DFT results

At the r²SCAN0 level, CsSmGeSe4 (space group P212121, orthorhombic) shows a unit cell volume of 895.7 Å³ and a number of atoms in the cell of 28.

According to DFT (LDA), In6P5As (space group C222, orthorhombic) has a cell volume V (24 atoms) of 608.0 Å³.

At the PET-OMat-S (machine-learned potential) level, Ge4Sn4SeSTe6 (space group I4mm) shows a cell volume V of 927.7 Å³ and a number of formula units Z of 2.

According to GFN1-xTB (tight binding), B2NAs (space group P-6m2) (remark: doubtful: it relaxed to a cell whose proportions differ from the given one's by over 8%) has a cell volume V of 49.25 Å³ and a number of atoms in the cell of 4.

According to DFT-PBEsol, GdCoSi (space group P4/nmm, tetragonal) has a volume of the conventional unit cell (Z = 2) of 102.4 Å³.

According to DFT-r2SCAN, FeCo4 (space group I4/m, tetragonal) has a cell volume (Z = 2) of 111.3 Å³.

At the r²SCAN+rVV10 level, Rb3BiSe3 (space group P213, cubic) shows a unit cell volume of 1024 Å³ and a number of atoms in the cell of 28.

According to PET-OMAD-S (machine-learned potential), Pb3Se2Te (space group P2/m, monoclinic) has a volume of the conventional unit cell (Z = 2) of 361.8 Å³.

At the DFT-PBE level, MoPO4 (space group Amm2, orthorhombic) shows a unit-cell volume of 270.5 Å³, a number of atoms in the cell of 24 and a volume per atom of 11.27 Å³.

At the r²SCAN+rVV10 level, SrAg2S2 (space group I41/amd) shows a unit cell volume (20 atoms) of 465.8 Å³.

According to DFT-r2SCAN, NaLa2TlSe4 (space group P2/m, monoclinic) has a volume of the unit cell (8 atoms) of 246.7 Å³.

At the DFT-r2SCAN level, TaMoPd10 (space group C2/m, monoclinic) shows a volume of the unit cell (Z = 2) of 360.6 Å³.

According to DFT-r2SCAN, TlNi2S3 (space group R-3m, rhombohedral) has a volume of the unit cell (hexagonal axes) of 703.4 Å³ and a number of formula units Z of 6.

At the PET-MAD-S 1.6+D3(BJ) (machine-learned potential) level, ordered Zn0.2Hg0.8S (space group F222, orthorhombic) shows a unit cell volume (40 atoms) of 970.5 Å³.

At the AM05 level, Ti2PdZn (space group P4/mmm, tetragonal) shows a unit cell volume (Z = 1) of 60.36 Å³ and a volume per atom of 15.09 Å³.

At the DFT-r2SCAN level, Ag7O6 (space group R-3m, rhombohedral) shows a unit cell volume (hexagonal axes) of 697.3 Å³ and a number of atoms in the cell of 39.

At the DFT-PBEsol level, K4Br3Cl (space group Im-3m, cubic) shows a cell volume V of 470.8 Å³ and a number of formula units Z of 2.

According to PET-OMAD-S (machine-learned potential), InS (space group Pnnm) (remark: doubtful: it relaxed to a cell whose proportions differ from the given one's by over 8%) has a unit-cell volume of 184.5 Å³, a number of formula units Z of 4 and a volume per atom of 23.07 Å³.

At the DFT-r2SCAN level, MgO (magnesia) shows a cell volume V (8 atoms) of 74.32 Å³.

According to HSEsol, ordered K2SbBr1.5Cl4.5 (space group P-1, triclinic) has a conventional cell volume (36 atoms) of 1102 Å³.

At the CHGNet 0.3.0 (machine-learned potential) level, In3GaBi4 (space group P-43m, cubic) shows a cell volume V of 307.7 Å³ and a number of formula units Z of 1.

According to DFT-r2SCAN, CdZn2O3 (space group Cmc21, orthorhombic) has a volume of the unit cell of 315.1 Å³ and a number of atoms in the cell of 24.

At the r²SCAN+rVV10 level, hexagonal germanium monoselenide shows a cell volume (8 atoms) of 189.8 Å³.

At the DFT-r2SCAN level, Li5Cd4Al2VS12 (space group P-4, tetragonal) shows a volume of the conventional unit cell (24 atoms) of 523.0 Å³.